Computed values

| crystal | space group | method | result |
|---|---|---|---|
| Rb3AgF6 | P2_1/c | r²SCAN | net moment per formula unit 0.00 μB |
| LiRaI3 | Pm-3m | r²SCAN+rVV10 | net moment m per formula unit 0.00 μ_B |